orthorhombic Ba3CaSn2 (Ibam)
functional: r²SCAN
strongest infrared line: 110 cm-1
strongest infrared line's intensity: 198 km/mol
total infrared intensity: 1254 km/mol
highest polar longitudinal frequency: 170 cm-1

monoclinic Ag2Cu3F8 (C2/m)
functional: r2SCAN and HSE06
strongest infrared line: 387 cm-1
strongest infrared line's intensity: 493 km/mol
total infrared intensity: 2252 km/mol
highest polar longitudinal frequency: 528 cm-1

monoclinic CsLi2(OH)3 (P2_1/m)
functional: r²SCAN
strongest infrared line: 424 cm-1
strongest infrared line's intensity: 633 km/mol
total infrared intensity: 3059 km/mol
highest polar longitudinal frequency: 3822 cm-1

trigonal Bi4SnTe7 (P-3m1)
functional: r2SCAN+rVV10 and r2SCAN
strongest infrared line: 60 cm-1
strongest infrared line's intensity: 3724 km/mol
total infrared intensity: 6982 km/mol
highest polar longitudinal frequency: 143 cm-1

monoclinic Ba2(O2)F2 (C2/m)
functional: r²SCAN
strongest infrared line: 188 cm-1
strongest infrared line's intensity: 406 km/mol
total infrared intensity: 1454 km/mol
highest polar longitudinal frequency: 379 cm-1

BaAg2GeSe2S2 (C2)
functional: r2SCAN+rVV10 and r2SCAN
strongest infrared line: 381 cm-1
strongest infrared line's intensity: 303 km/mol
total infrared intensity: 1599 km/mol
highest polar longitudinal frequency: 399 cm-1

trigonal BaInAlF6 (P3m1)
functional: r²SCAN
strongest infrared line: 577 cm-1
strongest infrared line's intensity: 1034 km/mol
total infrared intensity: 2897 km/mol
highest polar longitudinal frequency: 648 cm-1

monoclinic BaGa4O7 (C2/c)
functional: r²SCAN
strongest infrared line: 641 cm-1
strongest infrared line's intensity: 1031 km/mol
total infrared intensity: 6706 km/mol
highest polar longitudinal frequency: 859 cm-1

monoclinic SrTiV2O8 (C2/m)
functional: r²SCAN
strongest infrared line: 687 cm-1
strongest infrared line's intensity: 3608 km/mol
total infrared intensity: 18409 km/mol
highest polar longitudinal frequency: 996 cm-1

tetragonal NdBi2O4Cl (P4/mmm)
functional: r²SCAN
strongest infrared line: 271 cm-1
strongest infrared line's intensity: 4635 km/mol
total infrared intensity: 7139 km/mol
highest polar longitudinal frequency: 529 cm-1

orthorhombic ZnSeO3 (Pbca)
functional: r²SCAN
strongest infrared line: 717 cm-1
strongest infrared line's intensity: 337 km/mol
total infrared intensity: 2593 km/mol
highest polar longitudinal frequency: 863 cm-1

Cs3PO4 (Pnma)
functional: r²SCAN
strongest infrared line: 986 cm-1
strongest infrared line's intensity: 876 km/mol
total infrared intensity: 3663 km/mol
highest polar longitudinal frequency: 1034 cm-1

trigonal TiMoTe3F (P3m1)
functional: r2SCAN+rVV10 and HSE06
strongest infrared line: 376 cm-1
strongest infrared line's intensity: 377 km/mol
total infrared intensity: 1032 km/mol
highest polar longitudinal frequency: 406 cm-1

orthorhombic La3SbO7 (Cmcm)
functional: r²SCAN
strongest infrared line: 240 cm-1
strongest infrared line's intensity: 1661 km/mol
total infrared intensity: 9804 km/mol
highest polar longitudinal frequency: 691 cm-1

monoclinic La2AlN3 (C2/c)
functional: r²SCAN
strongest infrared line: 191 cm-1
strongest infrared line's intensity: 1116 km/mol
total infrared intensity: 9347 km/mol
highest polar longitudinal frequency: 888 cm-1

Cs3B6H12S4Br (P63mc)
functional: r²SCAN
strongest infrared line: 1084 cm-1
strongest infrared line's intensity: 1212 km/mol
total infrared intensity: 6870 km/mol
highest polar longitudinal frequency: 2532 cm-1

Bi4MnSe7 (C2/m)
functional: r2SCAN+rVV10 and PBEsol+U
strongest infrared line: 61 cm-1
strongest infrared line's intensity: 2224 km/mol
total infrared intensity: 6345 km/mol
highest polar longitudinal frequency: 229 cm-1

LiCoF4 (P21/c)
functional: r2SCAN+U and HSE06
strongest infrared line: 357 cm-1
strongest infrared line's intensity: 354 km/mol
total infrared intensity: 2071 km/mol
highest polar longitudinal frequency: 683 cm-1

In2S3 (Imm2)
functional: r2SCAN+rVV10 and r2SCAN
strongest infrared line: 261 cm-1
strongest infrared line's intensity: 503 km/mol
total infrared intensity: 1539 km/mol
highest polar longitudinal frequency: 386 cm-1

triclinic La4As2O4S5 (P1)
functional: r²SCAN
strongest infrared line: 284 cm-1
strongest infrared line's intensity: 2633 km/mol
total infrared intensity: 11231 km/mol
highest polar longitudinal frequency: 517 cm-1

manganese dicyanamide (MnC4N6)
functional: r2SCAN and HSE06
strongest infrared line: 2248 cm-1
strongest infrared line's intensity: 5308 km/mol
total infrared intensity: 7518 km/mol
highest polar longitudinal frequency: 2343 cm-1

BaMg(SeO4)2 (R-3)
functional: r²SCAN
strongest infrared line: 877 cm-1
strongest infrared line's intensity: 1761 km/mol
total infrared intensity: 5066 km/mol
highest polar longitudinal frequency: 934 cm-1

Ruddlesden–Popper NaPrTiO4
functional: r²SCAN
strongest infrared line: 326 cm-1
strongest infrared line's intensity: 2568 km/mol
total infrared intensity: 7291 km/mol
highest polar longitudinal frequency: 916 cm-1

pavonite (AgBi3S5)
functional: r²SCAN
strongest infrared line: 68 cm-1
strongest infrared line's intensity: 1772 km/mol
total infrared intensity: 7889 km/mol
highest polar longitudinal frequency: 309 cm-1

La2ScInO6 (P21/c)
functional: r²SCAN
strongest infrared line: 336 cm-1
strongest infrared line's intensity: 1223 km/mol
total infrared intensity: 9703 km/mol
highest polar longitudinal frequency: 632 cm-1

anti-K2NiF4-type Sr4P2O
functional: r2SCAN+rVV10 and r2SCAN
strongest infrared line: 134 cm-1
strongest infrared line's intensity: 1631 km/mol
total infrared intensity: 4358 km/mol
highest polar longitudinal frequency: 428 cm-1

tetragonal Ta9O21(PO4) (I-4)
functional: r²SCAN
strongest infrared line: 796 cm-1
strongest infrared line's intensity: 19631 km/mol
total infrared intensity: 65216 km/mol
highest polar longitudinal frequency: 1120 cm-1

monoclinic CuSc2B4O10 (P2_1/c)
functional: r2SCAN and HSE06
strongest infrared line: 1114 cm-1
strongest infrared line's intensity: 3864 km/mol
total infrared intensity: 17074 km/mol
highest polar longitudinal frequency: 1306 cm-1

monoclinic Ba2Cu2S3 (C2/m)
functional: r2SCAN+rVV10 and r2SCAN
strongest infrared line: 210 cm-1
strongest infrared line's intensity: 427 km/mol
total infrared intensity: 1668 km/mol
highest polar longitudinal frequency: 329 cm-1

low albite (NaAlSi3O8)
functional: r²SCAN
strongest infrared line: 978 cm-1
strongest infrared line's intensity: 1683 km/mol
total infrared intensity: 8827 km/mol
highest polar longitudinal frequency: 1227 cm-1

trigonal CaInVF6 (P312)
functional: r2SCAN+U and HSE06
strongest infrared line: 475 cm-1
strongest infrared line's intensity: 958 km/mol
total infrared intensity: 2888 km/mol
highest polar longitudinal frequency: 563 cm-1

tetragonal BaLaF5 (P4/mmm)
functional: r²SCAN
strongest infrared line: 175 cm-1
strongest infrared line's intensity: 623 km/mol
total infrared intensity: 1978 km/mol
highest polar longitudinal frequency: 425 cm-1